Simulation summary

Within DFT (PBEsol), anti-K2NiF4-type Ca₄As₂O (+1.5% biaxial strain in (100), no Poisson relaxation) is found to have a hole mass (harmonic mean over directions) of 0.306 m_e, an energy relative to the unstrained cell of 4.398 meV/atom and a mean in-plane stress, positive in tension of 2.166 GPa.